Computed values

According to DFT-r2SCAN, ordered Cd0.5Zn0.5Te [#115] has a hole Fröhlich mass of 0.41 m0 and a Frohlich mass (electron) of 0.10 m0.

According to DFT-r2SCAN, CdSiSb2 [I-42d] has a hole Fröhlich mass of 0.14 m0 and a Frohlich mass (electron) of 0.050 m0.

At the DFT-r2SCAN level, ordered Hf0.5Zr0.5O2 [#4] shows a hole Fröhlich mass of 2.3 m0 and a Frohlich mass (electron) of 2.6 m0.